TaBiSn2O6 (I4/m) was studied in DFT (LDA), where its volume of the conventional unit cell equals 282.7 Å³ and its number of atoms in the cell equals 20. Within DFT-r2SCAN, Zn2ZrMg (P4/mmm) is found to have a volume of the conventional unit cell (4 atoms) of 70.80 Å³. BSiSbN4 (R3) was studied in TM, where its volume of the conventional unit cell (hexagonal axes, Z = 3) equals 308.2 Å³. NiSr6Ba2 (Fm-3m) was studied in DFT-r2SCAN, where its volume of the conventional unit cell (36 atoms) equals 1868 Å³. Within MS-PBEl, AlRu3Ti2 (P4/mmm) is found to have a volume of the conventional unit cell (6 atoms) of 84.58 Å³ and a volume per atom of 14.10 Å³. Within DFT-r2SCAN, MnCu11As4S13 (I-4) is found to have a volume of the conventional unit cell of 1060 Å³ and a number of formula units Z of 2. Within EAM (force field), MoCo (Pm-3m) (remark: not the ground state) is found to have a volume of the conventional unit cell of 27.40 Å³ and a number of formula units Z of 1. Cu (copper) (Fd-3m) was studied in DFT-PBE, where its volume of the conventional unit cell equals 303.7 Å³, its number of atoms in the cell equals 24 and its volume per atom equals 12.66 Å³.